Computed values

compound	symmetry	case	functional	remark	me* [mₑ]
monoclinic SrZnPuO₅	No. 15	-	r2SCAN	-	7.00
β-acetonitrile (C₂H₃N)	-	-	r2SCAN+D4	-	1.22
orthorhombic NaAgCdF₄	No. 74	-	r2SCAN	-	0.55
LaMoN3	P21/m	+1% biaxial strain in the (001) plane	r2SCAN	-	1.17
monoclinic Co₂P₅O₁₆	No. 13	-	r2SCAN+U	-	20.00
orthorhombic MgPdPt₂O₆	No. 65	-	r2SCAN	-	2.50
rhombohedral CAl₄Cl₆O	No. 160	-	r2SCAN+D3(BJ)-ATM	-	1.48
rhombohedral Ca₂SeI₂	No. 166	-	r2SCAN+rVV10	-	0.78
orthorhombic C₇H₈N₂O₃	No. 62	-	r2SCAN+rVV10	-	16.00
tetragonal CuMnTaO₆	No. 102	-	r2SCAN+U	-	11.00
cubic In₂MnZnF₆	No. 225	-	PBEsol	-	0.42
rhombohedral Zn₃MnCr₈Se₁₆	No. 160	-	r2SCAN	-	0.61
rhombohedral Bi₂Sc₂STe₅	No. 160	-	rVV10	-	0.51
tetragonal Rb₄FeS₄	No. 137	-	r2SCAN+rVV10	-	3.50
monoclinic CeMg₄N₄	No. 12	-	r2SCAN	-	7.60
orthorhombic Pb₅Se₄Te	No. 71	-	BEEF-vdW	doubtful	0.14
Cs2LiCo(CN)6	Fm-3m	-	r2SCAN	-	18.00
monoclinic Cs₃TbDy₂Se₆	No. 12	-	r2SCAN+rVV10	-	0.46
triclinic C₂₀H₁₅OPS₂	No. 2	-	r2SCAN+rVV10	-	4.50
monoclinic K₃TlU₂Se₆	No. 12	-	r2SCAN+rVV10	-	28.00
triclinic Cu₂ZnSnSe₃S	No. 1	-	r2SCAN	-	0.07
monoclinic SiAsS₃	No. 12	-	LDA (VWN)	doubtful	0.54
monoclinic K₂Mn₃Cl₈	No. 12	-	r2SCAN+U+rVV10	-	5.40
monoclinic Sc₂AlN₃	No. 11	-	LDA	doubtful	0.30
orthorhombic strontium gallate (SrGa₂O₄)	No. 40	-	r2SCAN	-	0.39
tetragonal KPa₂O₅F	No. 123	-	r2SCAN	-	11.00
Rb2Mg5As4	Cmcm	-	r2SCAN+rVV10	-	0.16
rhombohedral Pb₄AlSb₃O₁₃	No. 160	-	r2SCAN	-	0.29
rhombohedral RbTbTe₂	No. 166	-	r2SCAN+rVV10	-	0.48
monoclinic Sr₂In₂O₅	No. 12	-	PBEsol	-	0.26
monoclinic ScIrO₄	No. 14	-	HSE06	-	3.30
InSiS3	C2/m	sheet, 1 layer	HSE06+D3	doubtful: this method may have relaxed the cell to another structure than the given one	0.36